Computed values

Formula	Symmetry	System	Functional	Result
ErBi2O4Cl	P4/mmm	electrons	HSE06 hybrid DFT	thermoelectric power (TEP) at 300 K with doping of 1e+18 per cubic centimetre -334 μV K⁻¹; thermoelectric power (TEP) at 300 K with doping of 1e+19 per cubic centimetre -152 μV K⁻¹; thermoelectric power (TEP) at 300 K with doping of 1e+20 per cubic centimetre -42 μV K⁻¹
ZrS3	P21/m	at 600 K	r2SCAN+rVV10	median phonon group velocity (heat-carrying modes, minimum-κ direction) 1.8 km/s; median τph (heat carriers, lowest-κ direction) 28 ps